Fe8Co2Rh (space group C2/m, No. 12)
functional: r2SCAN
unit cell volume: 261.6 Å³
number of formula units Z: 2